First-principles data

| Crystal | Space group | Method | Cell volume per atom [A^3/atom] |
|---|---|---|---|
| zinc-blende MgSe | F-43m | AFQMC | 26.0 |